Formula, Symmetry, Method, Result
rhombohedral ordered BiSbS1.5Se1.5, #160, PET-OMat-S+D3(BJ) (machine-learned potential), volume of the unit cell (hexagonal axes) 782.9 Å³; number of atoms in the cell 30
tetragonal intermetallic LiV2Co2Pd7, #123, DFT-PBEsol, cell volume V 159.0 Å³; number of formula units Z 1
tetragonal magnesium zirconium antimonide (MgZrSb), #139, PET-OMat-S (machine-learned potential), unit cell volume 282.9 Å³; number of formula units Z 4; volume per atom 23.57 Å³
Sb4SeTe5, C2/m, r2SCAN+D3(BJ), cell volume 637.4 Å³; number of atoms in the cell 20
orthorhombic intermetallic CuAl, #67, BEEF-vdW, unit cell volume 220.8 Å³; number of atoms in the cell 16
tetragonal lithium magnesium tin sulfide (Li2MgSnS4), #82, DFT-r2SCAN, unit cell volume 356.3 Å³; number of formula units Z 2
monoclinic AlGa3TeSeS2, #8, r2SCAN+D3(BJ), cell volume 391.6 Å³; number of formula units Z 2
CuInSn, P4/nmm, r2SCAN+rVV10, cell volume (6 atoms) 127.0 Å³
Hf3Nb2CN4, R-3m, DFT-PBEsol, conventional cell volume (hexagonal axes) 335.0 Å³; number of formula units Z 3
monoclinic Pb3Si5C4Ge4, #6, DFT-PBEsol, unit cell volume 278.8 Å³; number of formula units Z 1; volume per atom 17.42 Å³
tetragonal strontium copper aluminum germanide (Sr2Cu3AlGe4), #115, DFT-r2SCAN, cell volume 188.4 Å³; number of atoms in the cell 10; volume per atom 18.84 Å³
rhombohedral magnesium gadolinium oxide (MgGd3O), #166, SevenNet-0 (machine-learned potential), volume of the conventional unit cell (hexagonal axes) 350.8 Å³; number of atoms in the cell 15